Sr2BiTaO6 [Pmm2] by rev-vdW-DF2 → volume of the conventional unit cell 168.4 Å³, number of atoms in the cell 10